{"formula": "F2 Ni2 O3 Se1", "sg": "Pnma, orthorhombic", "xc": "r2SCAN+U", "enthalpy of formation [eV per atom]": -1.58}
{"formula": "Ga1 H8 Li1 N4", "sg": "P2_1, monoclinic", "xc": "r2SCAN+rVV10", "enthalpy of formation [eV per atom]": -0.48}